Computed values

| compound | symmetry | case | functional | result |
|---|---|---|---|---|
| HfO2 | Pca21 | Nb on Hf's site | HSE | spectral width of the emission at T = 300 K (h⁺ capture, initial q = 0) 0.66 eV |
| Ta2Te3(20-1) on top of cubic ZnS(100) | - | - | r2SCAN+rVV10 | shortest interfacial contact distance 2.93 Å; interfacial dipole energy -0.530 eV |